Q: What does LDA give for Ca3AlN3 [P4/mmm] (+2% uniaxial strain along [001], other dimensions held)?
A: The density of electronic states g(E) within roughly 0.2 eV on either side of the Fermi level is 0.256 states/eV per atom.